Computed values

r²SCAN+rVV10 run on C10H18P2Sn (C2/c) finished: V_zz(Sn) = 0.41 ×10²¹ V/m², EFG asymmetry parameter η at the Sn site = 0.09, V_zz(P) = -8.74 ×10²¹ V/m², EFG asymmetry parameter η at the P site = 0.29
r²SCAN+rVV10 run on Tl₂Ba₂USe₆ (C2/m, monoclinic) finished: V_zz(U) = 2.76 ×10²¹ V/m², EFG asymmetry parameter η at the U site = 0.20